| Compound | Symmetry | Method | Result |
|---|---|---|---|
| tetragonal Sr2MgPd4P3 | P-4m2 | r2SCAN | states at the Fermi level per eV per atom of its element (Sr 4d) 0.38; states at the Fermi level per eV per atom of its element (Pd 4d) 0.40; states at the Fermi level per eV per atom of its element (P 3p) 0.58 |
| Sr4CaYCu4Co2O14 | C2/m | r²SCAN+U | states at the Fermi level per eV per atom of its element (Sr 4d) 0.017; states at the Fermi level per eV per atom of its element (Ca 3d) 0.007; states at the Fermi level per eV per atom of its element (Y 4d) 0.011; states at the Fermi level per eV per atom of its element (Cu 3d) 0.17; states at the Fermi level per eV per atom of its element (Co 3d) 0.42; states at the Fermi level per eV per atom of its element (O 2p) 0.30 |
| orthorhombic Ni2Cu | Immm | r2SCAN | states at the Fermi level per eV per atom of its element (Ni 3d) 1.48; states at the Fermi level per eV per atom of its element (Cu 3d) 0.21 |
| tetragonal Ta2MnRh | P4/mmm | r2SCAN | states at the Fermi level per eV per atom of its element (Ta 5d) 0.71; states at the Fermi level per eV per atom of its element (Mn 3d) 0.29; states at the Fermi level per eV per atom of its element (Rh 4d) 0.50 |
| tetragonal WNi5Cu2 | I4/mmm | r2SCAN | states at the Fermi level per eV per atom of its element (W 5d) 0.96; states at the Fermi level per eV per atom of its element (Ni 3d) 0.72; states at the Fermi level per eV per atom of its element (Cu 3d) 0.30 |
| cubic Rb2CrI6 | Fm-3m | r²SCAN+U+rVV10 | states at the Fermi level per eV per atom of its element (Cr 3d) 0.020; states at the Fermi level per eV per atom of its element (I 5p) 1.03 |
| Pt2Te3Se | C2/m | r²SCAN+rVV10 | states at the Fermi level per eV per atom of its element (Pt 5d) 0.33; states at the Fermi level per eV per atom of its element (Te 5s) 0.034; states at the Fermi level per eV per atom of its element (Te 5p) 0.32; states at the Fermi level per eV per atom of its element (Se 4p) 0.33 |
| Co8Pd | I4/mmm | r2SCAN | states at the Fermi level per eV per atom of its element (Co 3d) 0.62; states at the Fermi level per eV per atom of its element (Pd 4d) 0.32 |